{"compound": "PdPt4", "space_group": "Immm", "method": "DFT-PBEsol", "conventional cell volume (Z = 2) [Å³]": 149.1}
{"compound": "TiTaRu2", "space_group": "Fm-3m", "method": "DFT-PBE", "unit cell volume (16 atoms) [Å³]": 244.9}
{"compound": "Y3GaO6", "space_group": "Cmc21", "method": "hybrid DFT (HSE06)", "cell volume V (Z = 4) [Å³]": 527.8}
{"compound": "ordered Hg0.5Zn0.5O", "space_group": "R-3m", "method": "hybrid DFT (HSE06)", "cell volume (hexagonal axes) [Å³]": 163.9, "number of atoms in the cell": 12}
{"compound": "HfTiMoCo", "space_group": "P4mm", "method": "DFT (LDA)", "unit cell volume [Å³]": 59.13, "number of formula units Z": 1}
{"compound": "ordered CaHf0.5Zr0.5S3", "space_group": "R3", "method": "DFT-PBE", "conventional cell volume (hexagonal axes, 30 atoms) [Å³]": 717.4, "volume per atom [Å³]": 23.91}
{"compound": "Ti3LiAl2", "space_group": "Cmmm", "method": "DFT (LDA)", "cell volume (12 atoms) [Å³]": 182.7}
{"compound": "Cs4AgHgO4", "space_group": "Cmmm", "method": "DFT (r2SCAN)", "unit-cell volume [Å³]": 553.2, "number of formula units Z": 2}